Computed values

formula  space group  method  total-energy difference E − E_I41/amd [meV/atom]
LuVO4 (lutetium vanadium oxide)  Cmcm, orthorhombic  DFT (PBEsol)  75.47